Calculated properties

Sr2Pt4Ge3As (space group P-4m2, No. 115); r²SCAN; absorption of a small sphere in water (400 to 700 nm): 28 μm²/μm³; absorption of a small sphere in water (700 to 1350 nm): 5.0 μm²/μm³
La2Zn3Ga4Sn (space group P-4m2, No. 115); r²SCAN; absorption of a small sphere in water (400 to 700 nm): 11 μm²/μm³; absorption of a small sphere in water (700 to 1350 nm): 4.0 μm²/μm³
NiIrP (space group F-43m, No. 216); r²SCAN; absorption of a small sphere in water (400 to 700 nm): 19 μm²/μm³; absorption of a small sphere in water (700 to 1350 nm): 5.3 μm²/μm³
Ca3Au2Zn2P4 (space group P-3m1); r²SCAN; absorption of a small sphere in water (400 to 700 nm): 7.3 μm²/μm³; absorption of a small sphere in water (700 to 1350 nm): 1.9 μm²/μm³
Ba5PdAu4 (space group P4/mmm, No. 123); r²SCAN; absorption of a small sphere in water (400 to 700 nm): 28 μm²/μm³; absorption of a small sphere in water (700 to 1350 nm): 14 μm²/μm³
TiMo7 (space group P4/mmm, No. 123); r²SCAN; absorption of a small sphere in water (400 to 700 nm): 9.9 μm²/μm³; absorption of a small sphere in water (700 to 1350 nm): 3.6 μm²/μm³
La4Ni2Zn3 (space group P2/m, No. 10); r²SCAN; absorption of a small sphere in water (400 to 700 nm): 19 μm²/μm³; absorption of a small sphere in water (700 to 1350 nm): 5.3 μm²/μm³
Y6InSe3S2 (space group C2/m, No. 12); r²SCAN; absorption of a small sphere in water (400 to 700 nm): 32 μm²/μm³; absorption of a small sphere in water (700 to 1350 nm): 11 μm²/μm³
ScRhIrAl (space group F-43m, No. 216); r²SCAN; absorption of a small sphere in water (400 to 700 nm): 19 μm²/μm³; absorption of a small sphere in water (700 to 1350 nm): 4.3 μm²/μm³
YPtGa (space group Pnma); r²SCAN; absorption of a small sphere in water (400 to 700 nm): 21 μm²/μm³; absorption of a small sphere in water (700 to 1350 nm): 6.9 μm²/μm³
MnNiZnGa (space group F-43m); r²SCAN; absorption of a small sphere in water (400 to 700 nm): 16 μm²/μm³; absorption of a small sphere in water (700 to 1350 nm): 9.8 μm²/μm³
Ti4CN2 (space group Cmcm); r²SCAN; absorption of a small sphere in water (400 to 700 nm): 19 μm²/μm³; absorption of a small sphere in water (700 to 1350 nm): 4.7 μm²/μm³
Y2Pt4AgGa3 (space group P-4m2, No. 115); r²SCAN; absorption of a small sphere in water (400 to 700 nm): 23 μm²/μm³; absorption of a small sphere in water (700 to 1350 nm): 5.2 μm²/μm³
BaSrPdSi3 (space group Fmmm); r²SCAN; absorption of a small sphere in water (400 to 700 nm): 15 μm²/μm³; absorption of a small sphere in water (700 to 1350 nm): 8.2 μm²/μm³
Ca4PdZn (space group P4/mmm, No. 123); r²SCAN; absorption of a small sphere in water (400 to 700 nm): 54 μm²/μm³; absorption of a small sphere in water (700 to 1350 nm): 5.5 μm²/μm³
Na2MgRhO4 (space group P2/m, No. 10); r²SCAN; absorption of a small sphere in water (400 to 700 nm): 6.7 μm²/μm³; absorption of a small sphere in water (700 to 1350 nm): 2.8 μm²/μm³
Cu3BSe4 (space group I-42m, No. 121); r²SCAN; absorption of a small sphere in water (400 to 700 nm): 18 μm²/μm³; absorption of a small sphere in water (700 to 1350 nm): 22 μm²/μm³
BiInS2 (space group C2/c, No. 15); r2SCAN+rVV10; absorption of a small sphere in water (400 to 700 nm): 21 μm²/μm³; absorption of a small sphere in water (700 to 1350 nm): 12 μm²/μm³
SrAg3Cd2 (space group P6/mmm, No. 191); r²SCAN; absorption of a small sphere in water (400 to 700 nm): 30 μm²/μm³; absorption of a small sphere in water (700 to 1350 nm): 2.7 μm²/μm³
Ba2PdAuBi2 (space group P-6m2, No. 187); r2SCAN+rVV10; absorption of a small sphere in water (400 to 700 nm): 19 μm²/μm³; absorption of a small sphere in water (700 to 1350 nm): 5.3 μm²/μm³
Sr2Ag3Zn (space group Fmmm, No. 69); r²SCAN; absorption of a small sphere in water (400 to 700 nm): 27 μm²/μm³; absorption of a small sphere in water (700 to 1350 nm): 8.7 μm²/μm³
Ga5Ge (space group Cmmm, No. 65); r²SCAN; absorption of a small sphere in water (400 to 700 nm): 2.4 μm²/μm³; absorption of a small sphere in water (700 to 1350 nm): 0.79 μm²/μm³
La2Zn (space group Cmcm, No. 63); r²SCAN; absorption of a small sphere in water (400 to 700 nm): 17 μm²/μm³; absorption of a small sphere in water (700 to 1350 nm): 4.0 μm²/μm³
Y2PtAu (space group Pmc2_1, No. 26); r²SCAN; absorption of a small sphere in water (400 to 700 nm): 21 μm²/μm³; absorption of a small sphere in water (700 to 1350 nm): 6.8 μm²/μm³